RbLaTe4 (P4/nbm)
functional: r2SCAN+rVV10
distance to the convex hull: 0.0 meV per atom
cohesive energy (E_coh): 3.71 eV atom⁻¹
density: 5.46 g/cm^3
formation energy with SOC: -1.190 eV atom⁻¹

strontium molybdenum oxide Sr2MoO4 (Pbca)
functional: r2SCAN+U
distance to the convex hull: 0.0 meV per atom
density: 5.49 g/cm^3

Ti3Ni4Bi4 intermetallic (I-42m)
functional: DFT (r2SCAN)
distance to the convex hull: 0.0 meV per atom
cohesive energy (E_coh): 4.11 eV atom⁻¹
density: 9.36 g/cm^3
formation energy with SOC: -0.263 eV atom⁻¹

rubidium magnesium cadmium antimonide RbMg2Cd2Sb3 (P-4m2)
functional: r2SCAN+rVV10
distance to the convex hull: 0.0 meV per atom
cohesive energy (E_coh): 2.37 eV atom⁻¹
density: 4.90 g/cm^3
formation energy with SOC: -0.434 eV atom⁻¹

tetragonal LaBiOS2
functional: r2SCAN+rVV10
distance to the convex hull: 0.0 meV per atom
cohesive energy (E_coh): 5.14 eV atom⁻¹
density: 6.26 g/cm^3
formation energy with SOC: -1.926 eV atom⁻¹

indium zirconium chloride In3ZrCl7 (Cm)
functional: r2SCAN+rVV10
distance to the convex hull: 43 meV per atom
cohesive energy (E_coh): 3.63 eV atom⁻¹
density: 3.37 g/cm^3

Cs3TlTe2O8 (P-3m1)
functional: DFT (r2SCAN)
distance to the convex hull: 23 meV per atom
cohesive energy (E_coh): 3.62 eV atom⁻¹
density: 5.13 g/cm^3
formation energy with SOC: -1.355 eV atom⁻¹

cesium strontium neptunium oxide Cs3Sr2NpO6 (C2/m)
functional: DFT (r2SCAN)
distance to the convex hull: 3 meV per atom
cohesive energy (E_coh): 4.85 eV atom⁻¹
density: 6.23 g/cm^3
formation energy with SOC: -2.608 eV atom⁻¹

CeSc(BO3)2 (R-3)
functional: r2SCAN+U
distance to the convex hull: 7 meV per atom
density: 4.31 g/cm^3

TlUS3 (Pm-3m)
functional: r2SCAN+rVV10
distance to the convex hull: 56 meV per atom
cohesive energy (E_coh): 4.71 eV atom⁻¹
density: 6.49 g/cm^3

Rb5Te2I2 (Cmce)
functional: r2SCAN+rVV10
distance to the convex hull: 31 meV per atom
cohesive energy (E_coh): 2.71 eV atom⁻¹
density: 3.84 g/cm^3
formation energy with SOC: -1.360 eV atom⁻¹

C10H12N2O8S2 (P-1)
functional: r2SCAN+rVV10
distance to the convex hull: 291 meV per atom
cohesive energy (E_coh): 4.66 eV atom⁻¹
density: 1.72 g/cm^3

silver uranium vanadium oxide AgUVO6 (P2_1/c)
functional: DFT (r2SCAN)
distance to the convex hull: 0.0 meV per atom
cohesive energy (E_coh): 5.82 eV atom⁻¹
density: 6.23 g/cm^3
formation energy with SOC: -2.494 eV atom⁻¹

Sr2CuO2I2 (I4/mmm)
functional: r2SCAN+U+rVV10
distance to the convex hull: 0.0 meV per atom
density: 5.43 g/cm^3
formation energy with SOC: -2.014 eV atom⁻¹

Zr2Ru3Bi2 (R3m)
functional: DFT (r2SCAN)
distance to the convex hull: 31 meV per atom
cohesive energy (E_coh): 5.36 eV atom⁻¹
density: 11.1 g/cm^3
formation energy with SOC: -0.329 eV atom⁻¹

yttrium gallium fluoride YGaF6 (Fm-3m)
functional: DFT (r2SCAN)
distance to the convex hull: 43 meV per atom
cohesive energy (E_coh): 5.18 eV atom⁻¹
density: 3.39 g/cm^3